| Compound | Symmetry | Case | Functional | Remark | Result |
|---|---|---|---|---|---|
| cubic GeIn4S4 | Pa-3, no. 205 | mobile holes (h⁺) | HSE06 | - | thermopower at 600 K for a doping level of 1e+18 cm⁻³ 680 μV/K; thermopower at 600 K for a doping level of 1e+19 cm⁻³ 482 μV/K; thermopower at 600 K for a doping level of 1e+20 cm⁻³ 284 μV/K; thermopower at 600 K for a doping level of 1e+21 cm⁻³ 90 μV/K |
| tetragonal Al3Mo2 | I4/mmm, no. 139 | at the lattice parameters of Fe2Al3 | rMS-RPBEl | doubtful | DOS near EF (about ±0.2 eV) 0.838 states/eV per atom |
| hexagonal BaGaZn | P-6m2, no. 187 | - | r²SCAN | - | formation energy per atom -0.37 eV atom⁻¹ |
| cubic HfZn | Pm-3m, no. 221 | - | r²SCAN | - | L* value 80; CIELAB a* -2; b* value 2; chroma (C*ab) 2 |
| BaGa2B2O7 | Cmcm | - | HSE06 | - | theoretical band-gap energy 6.04 eV |
| orthorhombic As2FeLiRb2 | Ibam, no. 72 | - | r2SCAN+rVV10 | - | per-atom electron population of the occupied Rb(4p) states 6.0; centroid of the occupied Rb 4p PDOS (E_VBM = 0) -12.27 eV; per-atom electron population of the occupied Fe(3d) states 6.4; centroid of the occupied Fe 3d PDOS (E_VBM = 0) -3.47 eV; per-atom electron population of the occupied As(4s) states 1.7; centroid of the occupied As 4s PDOS (E_VBM = 0) -10.11 eV |
| orthorhombic MoPdRb2S4 | Fddd, no. 70 | - | r2SCAN+rVV10 | - | average Bader charge of Rb 0.84 e; average Bader charge of Pd 0.07 e; average Bader charge of Mo 1.48 e; average Bader charge of S -0.80 e |
| tetragonal Co3Fe3Rh2 | P4/mmm, no. 123 | (110)-oriented surface | r²SCAN | - | surface energy σ 2.37 J/m^2 |